DFT results

When the 4H-SiC–a-Sr0.7Zr0.3O1.3 interface is calculated with r2SCAN with hybrid band edges (remark: a learned potential made the glass; this method failed a lab check: barrier for electrons), the electron barrier is -0.241 eV.